rVV10 predicts that AlSc2Hf (P4/mmm) has a cell volume (4 atoms) of 85.28 Å³. WC gives NbTi2SiC4 (P3m1, No. 156) a unit cell volume of 101.3 Å³ and a number of atoms in the cell of 8. r2SCAN predicts that Ir2Si (Pnma, No. 62) has a cell volume V of 161.4 Å³, a number of atoms in the cell of 12 and a volume per atom of 13.45 Å³. WC predicts that BaB2ZrO6 (R-3, No. 148) has a unit cell volume (hexagonal axes, 30 atoms) of 390.6 Å³. PBEsol predicts that Hf4CN2 (I-4m2, No. 119) has a unit cell volume of 186.2 Å³, a number of formula units Z of 2 and a volume per atom of 13.30 Å³. r2SCAN+rVV10 gives K3Na2I5 (Immm, No. 71) a unit cell volume of 778.2 Å³ and a number of atoms in the cell of 20. r2SCAN predicts that Hf2AuNiCu2In2 (P-4m2, No. 115) has a conventional cell volume of 132.7 Å³ and a number of formula units Z of 1. OFR2 gives Ti2Si3C5 (P3m1, No. 156) a unit cell volume of 114.5 Å³ and a number of atoms in the cell of 10.